DFT results

According to r2SCAN-L, CuIn$_2$Bi in R3m, rhombohedral (-1.2% (0001) biaxial strain) has a D(E) averaged from about 0.2 eV below to about 0.2 eV above E$_F$ of 0.441 states/eV per atom and a mean Fermi velocity ⟨v$_F$⟩ of 8.741 10⁵ m/s.

According to N12-SX, MgLuYAl in F$\bar{4}$3m, cubic (using the MgLaYAl cell parameters) has a D(E) averaged from about 0.2 eV below to about 0.2 eV above E$_F$ of 0.545 states/eV per atom and a mean Fermi velocity ⟨v$_F$⟩ of 4.823 10⁵ m/s.